| crystal | space group | functional | real part ε1 of the complex permittivity for 633 nm light | ε2 at 633 nm |
|---|---|---|---|---|
| YCo2 | P6/mmm | r2SCAN | 12 | 28 |
| Sr2PtGa10 | I4/mmm | r2SCAN | 0.86 | 21 |
| Ba2AlSbAs | P21/m | r2SCAN+rVV10 | 7.2 | 6.0 |
| La2Pd4GeP3 | P4mm | r2SCAN | 2.3 | 12 |
| La4Mg3Ir2 | P2/m | r2SCAN | -3.1 | 18 |
| TiTa2Pd | P4mm | r2SCAN | -6.2 | 24 |
| Au6GaGe | P-1 | r2SCAN | -13 | 23 |
| CrMnNi2 | I4/mmm | r2SCAN | 10 | 53 |
| ordered PtGa0.5Al1.5 | Pmc21 | r2SCAN | -2.6 | 17 |
| MnCo3 | P4/mmm | r2SCAN | -1.7 | 22 |
| Sc2PdSn | P21/m | r2SCAN | -2.0 | 18 |
| Ti2Pd3Pt | Cmmm | r2SCAN | 8.3 | 27 |
| Ta3Nb4 | I4/mmm | r2SCAN | -2.3 | 11 |
| HoMg2 | P63/mmc | r2SCAN | -3.6 | 9.3 |
| Ti5NbZn2 | I4/mmm | r2SCAN | 1.2 | 22 |
| Mg2Pd3Ag | P4/mmm | r2SCAN | -9.4 | 12 |